First-principles data

Formula	Symmetry	Case	Functional	Remark	Result
Y3MnNi8	R3m	-	r²SCAN	-	E_above_hull 14 meV per atom; E_coh 4.74 eV/atom; DOS at EF 0.57 per eV per atom; γ_band 16.2 mJ/(mol K²); ρ_calc 7.63 g/cm3
La4Cu2Ag5	#10	-	r²SCAN	-	E_above_hull 56 meV per atom; E_coh 3.65 eV/atom; DOS at EF 0.73 per eV per atom; γ_band 18.9 mJ/(mol K²); ρ_calc 7.48 g/cm3
YO	Fddd	-	r²SCAN	-	E_above_hull 76 meV per atom; E_coh 6.63 eV/atom; DOS at EF 0.13 per eV per atom; γ_band 0.62 mJ/(mol K²); ρ_calc 4.30 g/cm3
Yb2CuGe6	Amm2	-	r²SCAN	-	E_above_hull 68 meV per atom; E_coh 3.83 eV/atom; DOS at EF 0.58 per eV per atom; γ_band 12.33 mJ/(mol K²); ρ_calc 8.03 g/cm3; formation energy with SOC -0.367 eV/atom
65.8In2O3-29.1SnO2-5.1Ga2O3 glass (mol%)	-	-	r²SCAN+rVV10	a learned potential made the glass	vibrational entropy (300 K) 2.63 k_B per atom; zero-point energy 62.2 meV per atom
Hf3Zr2VN6	#156	+2% biaxial strain in the (0001) plane	PBEsol+DMFT	-	linear specific heat coefficient γ 39.59 mJ/(mol K²)
Ca3AsN	Pnma	-	r²SCAN	-	50 K vibrational entropy 14.5 J/(mol K); 100 K vibrational entropy 48.0 J/(mol K); 200 K vibrational entropy 106.5 J/(mol K); 298 K vibrational entropy 149.0 J/(mol K); 600 K vibrational entropy 231.0 J/(mol K); 1000 K vibrational entropy 294.0 J/(mol K)
ScTiFe4	#216	-	PBEsol+DMFT	-	linear specific heat coefficient γ 45.882 mJ/(mol K²)
Hf2NbAl	#63	-	PBEsol+DMFT	-	linear specific heat coefficient γ 7.144 mJ/(mol K²)
Ga2AlBSb4	#111	-	r²SCAN	-	softest optical mode frequency at q = 0 (negative if unstable) 70.88 1/cm; mean coefficient of linear thermal expansion at T = 300 K 5.867 ppm/K; Gruneisen gamma at 300 K 0.764; molar heat capacity at constant pressure and 300 K 181.44 J/(mol K); absolute entropy at 298.15 K 261.04 J/(mol K)
RuWO4	#65	1 + 1 superlattice	PBEsol+DMFT	-	linear specific heat coefficient γ 9.774 mJ/(mol K²)
BaPt3As	#63	-	r²SCAN	-	E_above_hull 65 meV per atom; E_coh 5.11 eV/atom; DOS at EF 0.49 per eV per atom; γ_band 5.75 mJ/(mol K²); ρ_calc 12.99 g/cm3; formation energy with SOC -0.679 eV/atom
BaVBr6	#148	-	PBEsol+DMFT	-	linear specific heat coefficient γ 73.728 mJ/(mol K²)
TmMn2Ge2	#139	-	r²SCAN	-	E_above_hull 0.0 meV per atom; DOS at EF 0.52 per eV per atom; γ_band 6.10 mJ/(mol K²); ρ_calc 7.99 g/cm3; net magnetic moment excluding 4f moments 0.00 μB per formula unit
AuInMoS4	#3	-	PET-MAD, harmonic, on a structure that the potential relaxed and DFT didn't	-	upper-to-lower edge frequency ratio of the lowest phonon band gap (machine-learning potential, 1 if no gap) 1.04; vibrational zero-point energy calculated with a machine learning force field 40.2 meV per atom; harmonic lattice entropy at 298 K from ML force field phonons 219.1 J/(mol K)
Mg2Ru5SiP2	#127	-	r²SCAN	-	E_above_hull 7 meV per atom; E_coh 5.19 eV/atom; DOS at EF 0.43 per eV per atom; γ_band 10.2 mJ/(mol K²); ρ_calc 7.68 g/cm3